First-principles data

Task: estimate the r²SCAN result for BiLuSrBaO6 [Pc].
Answer: main component Vzz of the EFG tensor at Bi 2.10 ×10²¹ V/m², Bi quadrupolar asymmetry parameter ηQ 0.65, Bi quadrupolar coupling magnitude 21.4 MHz and highest zero-field quadrupole resonance frequency of the Bi nuclei 3.45 MHz

Task: estimate the r²SCAN result for GaPdIrTi [I-4m2].
Answer: main component Vzz of the EFG tensor at Ga 1.63 ×10²¹ V/m², Ga quadrupolar asymmetry parameter ηQ 0.00, Ga quadrupolar coupling magnitude 6.74 MHz and highest zero-field quadrupole resonance frequency of the Ga nuclei 3.37 MHz

Q: What does r²SCAN give for Pt2RhY5 [Pbam]?
A: The main component Vzz of the EFG tensor at Rh is -12.0 ×10²¹ V/m² and the Rh quadrupolar asymmetry parameter ηQ is 0.07.

Q: What does r2SCAN+rVV10 give for SnIn3Tl3Br8 [R-3m]?
A: The main component Vzz of the EFG tensor at Tl is 4.17 ×10²¹ V/m², the Tl quadrupolar asymmetry parameter ηQ is 0.51, the main component Vzz of the EFG tensor at In is 1.59 ×10²¹ V/m², the In quadrupolar asymmetry parameter ηQ is 0.47, the In quadrupolar coupling magnitude is 29.6 MHz and the highest zero-field quadrupole resonance frequency of the In nuclei is 4.85 MHz.

Task: estimate the r²SCAN result for ordered Hf1.5Ti0.5CSb [P3m1].
Answer: main component Vzz of the EFG tensor at Ti 0.81 ×10²¹ V/m², Ti quadrupolar asymmetry parameter ηQ 0.00, Ti quadrupolar coupling magnitude 4.86 MHz and highest zero-field quadrupole resonance frequency of the Ti nuclei 1.04 MHz

Task: estimate the r2SCAN+rVV10 result for GaInCa2Se5 [Cmc21].
Answer: main component Vzz of the EFG tensor at In 2.90 ×10²¹ V/m², In quadrupolar asymmetry parameter ηQ 0.21, In quadrupolar coupling magnitude 54.2 MHz, highest zero-field quadrupole resonance frequency of the In nuclei 9.00 MHz, main component Vzz of the EFG tensor at Ga -3.31 ×10²¹ V/m² and Ga quadrupolar asymmetry parameter ηQ 0.65

Q: What does r2SCAN+rVV10 give for SrLa2MgN [P4/mmm]?
A: The main component Vzz of the EFG tensor at Sr is -9.02 ×10²¹ V/m², the Sr quadrupolar asymmetry parameter ηQ is 0.00, the Sr quadrupolar coupling magnitude is 66.5 MHz, the highest zero-field quadrupole resonance frequency of the Sr nuclei is 11.1 MHz, the main component Vzz of the EFG tensor at La is -32.9 ×10²¹ V/m² and the La quadrupolar asymmetry parameter ηQ is 0.18.

Q: What does r²SCAN give for Ga3Zr4Ge [Pmm2]?
A: The main component Vzz of the EFG tensor at Ge is -4.14 ×10²¹ V/m², the Ge quadrupolar asymmetry parameter ηQ is 0.06, the Ge quadrupolar coupling magnitude is 19.6 MHz and the highest zero-field quadrupole resonance frequency of the Ge nuclei is 3.27 MHz.

Q: What does r²SCAN give for FeGeOTe [P4/nmm]?
A: The main component Vzz of the EFG tensor at O is -4.20 ×10²¹ V/m², the O quadrupolar asymmetry parameter ηQ is 0.06, the O quadrupolar coupling magnitude is 2.60 MHz and the highest zero-field quadrupole resonance frequency of the O nuclei is 0.780 MHz.

Q: What does r2SCAN+rVV10 give for C3H5CuN4S [P21/c]?
A: The main component Vzz of the EFG tensor at Cu is 6.89 ×10²¹ V/m², the Cu quadrupolar asymmetry parameter ηQ is 0.65, the Cu quadrupolar coupling magnitude is 36.6 MHz, the highest zero-field quadrupole resonance frequency of the Cu nuclei is 19.6 MHz, the main component Vzz of the EFG tensor at S is -21.0 ×10²¹ V/m² and the S quadrupolar asymmetry parameter ηQ is 0.81.

Task: estimate the r²SCAN result for Rb2NaAl2P3O12 [P21/c].
Answer: main component Vzz of the EFG tensor at Na -0.71 ×10²¹ V/m², Na quadrupolar asymmetry parameter ηQ 0.54, Na quadrupolar coupling magnitude 1.80 MHz and highest zero-field quadrupole resonance frequency of the Na nuclei 0.941 MHz

Task: estimate the r2SCAN+rVV10 result for C15H13NO [Cc].
Answer: main component Vzz of the EFG tensor at O -14.6 ×10²¹ V/m², O quadrupolar asymmetry parameter ηQ 0.32, O quadrupolar coupling magnitude 9.06 MHz, highest zero-field quadrupole resonance frequency of the O nuclei 2.66 MHz, main component Vzz of the EFG tensor at N -7.24 ×10²¹ V/m² and N quadrupolar asymmetry parameter ηQ 0.29